Compound, Symmetry, Case, Method, Remark, Result
Tb2CuS2O12H4, P2_1/c, -, r2SCAN+U, -, formation energy -2.07 eV per atom
Ir3Zr2Si, R-3m, iridium-193 Mössbauer spectra, DFT (r2SCAN), -, isomer shift against Ir metal (Ir) 0.62 mm/s
Cu2HgSnTe3S, Cm, electrons, r2SCAN + spin-orbit coupling, "The undoped crystal's own electrons and holes change the coefficient by 10 μV/K or more up to 10¹⁹ per cm³ at 300 K, up to 10¹⁹ at 600 K and up to 10²⁰ at 900 K, and the second set's often at heavier doping and lower temperature too. Those values, of which some even have their sign reversed, hang on the overlap, and on giving electrons and holes the same relaxation time. r2SCAN can close a real gap. HSE06 gives these bands a gap of 0.25 eV", Seebeck coefficient at 300 K (doping 1e+18 per cm³) 2 μV/K; Seebeck coefficient at 300 K (doping 1e+19 per cm³) -7 μV/K; Seebeck coefficient at 300 K (doping 1e+20 per cm³) -43 μV/K
AuAlSe2, Ibam, -, r2SCAN+rVV10, -, volume 24.0 Å³ per atom
PtAcBr, P-3m1, -, r2SCAN+rVV10, -, formation energy -1.65 eV per atom
PtDyAs, P6_3/mmc, -, hybrid DFT (HSE06), 4f levels left out, calculated band gap 0.00 eV
SbFeO3, Pnma, -, PET-OMat-S (machine-learned potential), not the ground state, shear modulus (Hill average) 64.80 GPa; Young's modulus (Hill average) 168.4 GPa; Poisson's ratio (Hill average) 0.299; longitudinal speed of sound in a polycrystal 6.040 km/s; transverse speed of sound in a polycrystal 3.232 km/s; elastic Debye temperature 468.4 K
Cd2BaRb2Se3S, Cm, -, PET-MAD-S 1.6 (machine-learned potential), -, volume 33.8 Å³ per atom
Ag4MgLa5, P4/mmm, -, DFT (r2SCAN), -, states at the Fermi level 0.83 per eV per atom
IrCaK3O6, R-3c, -, DFT (r2SCAN), -, plasma frequency 0.79 eV; rms Fermi velocity 0.73 ×10⁵ m/s; resistivity times mean free path 68.7 ×10⁻¹⁶ Ω m²; lowest plasma frequency 0.53 eV; highest plasma frequency 1.14 eV; resistivity times mean free path along best axis 41.1 ×10⁻¹⁶ Ω m²
C16H8Cl2N2O2S2, P-1, -, hybrid DFT (HSE06), -, calculated band gap 1.77 eV
FeTiAsSe2, P21/m, -, r2SCAN+rVV10, -, volume 18.3 Å³ per atom
K3PaTe4, Cmmm, -, r2SCAN+rVV10, -, hole mass (along c) 1.2 m_e; hole mass (along a) 1.3 m_e; hole mass (along b) 2.2 m_e
alpha-AgSbS2, C2/c, -, r2SCAN + spin-orbit coupling, -, "undoped conductivity over relaxation time (best conducting, 900 K) 0.0010 ×10¹⁸ per Ω m s; undoped conductivity over relaxation time (second, 900 K) 0.00099 ×10¹⁸ per Ω m s; undoped conductivity over relaxation time (third, 900 K) 0.00023 ×10¹⁸ per Ω m s"
Hf5Ga3 on CdSe(000-1), -, -, DFT (r2SCAN), -, interface energy -0.68 J/m²
Cu3Au-type Pt3Cr, -, -, HSE12s, -, density of states within about 0.2 eV of the Fermi level 1.021 states/eV per atom; spin polarisation near the Fermi level 41.38 %; shear modulus (Hill average) 51.87 GPa; Young's modulus (Hill average) 142.0 GPa; elastic constant C11 185.7 GPa; elastic constant C12 178.4 GPa